| Crystal | Symmetry | Theory | Volume-normalised absorption cross-section of a small spherical particle in water over 400–700 nm [μm²/μm³] | Volume-normalised absorption cross-section of a small spherical particle in water over 700–1350 nm [μm²/μm³] |
|---|---|---|---|---|
| V3WCr2 | P4/mmm | r²SCAN | 8.5 | 4.9 |
| RbPtP | P6̄m2 | r2SCAN+rVV10 | 35 | 4.3 |